First-principles data

CoCu₂Al [R3m, No. 160] | DFT (PBEsol) | conventional cell volume (hexagonal axes, Z = 3) 141.5 Å³ | volume per atom 11.79 Å³
wurtzite AlN [P63mc] | N12 | conventional cell volume 40.37 Å³ | number of formula units Z 2
1T-FeCl₂ | rev-vdW-DF2 | conventional cell volume (3 atoms) 60.76 Å³ | volume per atom 20.25 Å³
La₄PdPt₃Si₄ [Cc, No. 9] | PET-OMat-S (machine-learned potential) | conventional cell volume (Z = 4) 1076 Å³ | volume per atom 22.42 Å³
Sc₂Al₃P₃S₃ [Pmm2, No. 25] | N12 | conventional cell volume 251.9 Å³ | number of atoms in the cell 11
LaZn [Pm-3m] | PET-OMAD-S (machine-learned potential) | conventional cell volume (Z = 1) 49.72 Å³
CdAlSbTe [R3m, No. 160] | DFT-LDA | conventional cell volume (hexagonal axes) 369.3 Å³ | number of formula units Z 3
ordered In₀.₅Ga₀.₅As₀.₅Sb₀.₅ [P3m1, No. 156] | DFT (PBEsol) | conventional cell volume 227.6 Å³ | number of atoms in the cell 8